Simulation summary

| Formula | Space group | Theory | Difference in reflectivity between polarization directions at a wavelength of 633 nm [points] | avg. imaginary dielectric constant from band-to-band transitions (800–2500 nm) | Mean absorption cross section per unit volume of a small sphere in water at wavelengths from 700 to 1350 nm [μm² per μm³] | Mean absorption cross section per unit volume of a small sphere in water at wavelengths from 400 to 700 nm [μm² per μm³] |
|---|---|---|---|---|---|---|
| Na3Mo4O12 | Im-3 | r²SCAN | 0 | 0.5 | 45.1 | 4.3 |